Computed values

Crystal & Symmetry & Functional & Result \\
\hline
Ga1 In1 S2 & R3m, rhombohedral & PBE+D3(BJ) & unit cell volume (hexagonal axes, 12 atoms) 284.0 Å³ \\
cubic double perovskite ScPb$_{2}$TaO$_{6}$ & - & GGA-PBEsol & unit cell volume 532.3 Å³; number of formula units Z 4; volume per atom 13.31 Å³ \\
Bi1 Li1 Se2 & P$\bar{3}$m1, trigonal & r²SCAN+rVV10 & unit cell volume (Z = 1) 96.16 Å³ \\
I3 P1 & P6$_{3}$, hexagonal & r²SCAN+rVV10 & unit cell volume (Z = 2) 315.6 Å³; volume per atom 39.45 Å³ \\
Ag2 Ti1 & P$\bar{3}$m1, trigonal & r²SCAN+D4 & unit cell volume 51.09 Å³; number of atoms in the cell 3 \\
Al1 Ca1 & Cmcm, orthorhombic & r²SCAN & unit cell volume 412.3 Å³; number of atoms in the cell 16 \\
loellingite FeAs$_{2}$ & - & HSE & unit cell volume (6 atoms) 88.33 Å³ \\
Ga1 W1 Zn2 & P4/mmm, tetragonal & HSE12s+SOC & unit cell volume 58.19 Å³; number of atoms in the cell 4 \\
Ru1 V1 Zr1 & P$\bar{6}$2m, hexagonal & PET-MAD-S 1.6 (machine-learned potential) & unit cell volume 151.6 Å³; number of formula units Z 3 \\
O3 Os1 & P6/mmm, hexagonal & MACE-MPA-0 (machine-learned potential) & unit cell volume 42.36 Å³; number of formula units Z 1 \\
Ba1 Br4 Zn1 & I$\bar{4}$2m, tetragonal & r²SCAN+rVV10 & unit cell volume 404.6 Å³; number of atoms in the cell 12; volume per atom 33.72 Å³ \\
kyawthuite (BiSbO$_{4}$) & C2/c, monoclinic & PBEsol+D3(BJ) & unit cell volume 307.1 Å³; number of formula units Z 4 \\
Fe1 Ge1 Mn1 & Pmmn, orthorhombic & r²SCAN & unit cell volume 80.18 Å³; number of atoms in the cell 6 \\
As6 B4 Ga1 In3 Sb2 & P1, triclinic & GGA-PBEsol & unit cell volume 328.0 Å³; number of atoms in the cell 16 \\
half-Heusler ScNiSb & - & r²SCAN & unit cell volume 224.4 Å³; number of atoms in the cell 12 \\
Al5 Pt1 & P4/mmm, tetragonal & EAM (force field) & unit cell volume (6 atoms) 95.44 Å³; volume per atom 15.91 Å³ \\